Compound  Symmetry  Functional  Remark  Result
V2PdAg  C2/m, No. 12  optPBE-vdW  -  cell volume (Z = 2) 119.0 Å³; volume per atom 14.87 Å³
wurtzite CdO  P63mc  DFT-PBEsol  -  conventional cell volume (4 atoms) 65.17 Å³; volume per atom 16.29 Å³
Al6P5As  P-4m2, No. 115  GFN1-xTB (tight binding)  -  unit cell volume (12 atoms) 257.6 Å³
Na2Cu2TiSe4  Cm, No. 8  DFT-PBE  -  unit-cell volume (18 atoms) 424.1 Å³
BaPbMn2O6  P-6m2  PET-OMat-S (machine-learned potential)  -  volume of the unit cell (Z = 1) 139.1 Å³
OsGaCl6  R-3m, No. 166  DFT-PBEsol  not the ground state; doubtful: two programs disagree under PBEsol  cell volume V (hexagonal axes) 811.0 Å³; number of formula units Z 3; volume per atom 33.79 Å³
orthorhombic Cu2GeSe3  Imm2  PET-MAD-S 1.6 (machine-learned potential)  -  unit cell volume (Z = 2) 259.4 Å³
HgZnSeTe  Pmm2, No. 25  DFT-r2SCAN  -  unit-cell volume 115.5 Å³; number of atoms in the cell 4
GeSi2O6  C222, No. 21  SevenNet-l3i5 (machine-learned potential)  -  unit cell volume 267.8 Å³; number of atoms in the cell 18
Li3PO4 (lithium phosphate)  I-42m, No. 121  DFT-HSE06  -  unit cell volume (Z = 2) 153.7 Å³; volume per atom 9.606 Å³
B5N3P2  R3m, No. 160  GFN1-xTB (tight binding)  -  unit cell volume (hexagonal axes) 247.1 Å³; number of formula units Z 3; volume per atom 8.236 Å³
Ga3Al2AsSb4  Imm2, No. 44  PET-OMat-S (machine-learned potential)  -  unit cell volume (20 atoms) 576.9 Å³
Mg3Pt12Sb  P4/mmm  DFT-r2SCAN  -  unit cell volume 248.0 Å³; number of formula units Z 1; volume per atom 15.50 Å³
PtNiCo2  C2/m, No. 12  DFT-PBEsol  -  unit-cell volume (Z = 2) 93.92 Å³
CoAl5Te3O18  C2/m, No. 12  DFT-r2SCAN  -  volume of the unit cell (Z = 4) 1038 Å³
SrAgSF  P4/nmm  DFT-PBEsol  -  conventional cell volume (Z = 2) 145.6 Å³
K2Al2P2S  C2/m  DFT-PBEsol  -  cell volume V 336.6 Å³; number of formula units Z 2
CsKTlCl3  P21/m, No. 11  r²SCAN+rVV10  -  unit cell volume (Z = 2) 411.7 Å³
SrSbAs  P3m1, No. 156  SevenNet-l3i5 (machine-learned potential)  doubtful  unit cell volume 93.66 Å³; number of atoms in the cell 3
K4FeTe3  P1, No. 1  DFT-r2SCAN  -  unit cell volume 2410 Å³; number of formula units Z 8; volume per atom 37.65 Å³
TaMo3  C2/m, No. 12  DFT-PBEsol  doubtful: it relaxed to a cell whose proportions differ from the given one's by over 8%  unit cell volume 253.2 Å³; number of atoms in the cell 16; volume per atom 15.83 Å³
WRh3  Pm-3m, No. 221  DFT (LDA)  -  volume of the conventional unit cell 54.79 Å³; number of atoms in the cell 4
Au2In3  P-3m1, No. 164  MACE-MPA-0 (machine-learned potential)  -  volume of the conventional unit cell 119.9 Å³; number of atoms in the cell 5; volume per atom 23.99 Å³
Mo3As  I-42m, No. 121  DFT-r2SCAN  -  volume of the conventional unit cell (32 atoms) 491.5 Å³; volume per atom 15.36 Å³